Calculated properties

According to DFT-HSE06, As1 B5 Bi1 P2 Sb1 [P1] (remark: doubtful: it includes the strain energy of another functional's geometry) has a mixing energy relative to B₅P₂AsSb₂ and B₅P₂AsBi₂ in the C2 structure of 0.597 meV per atom.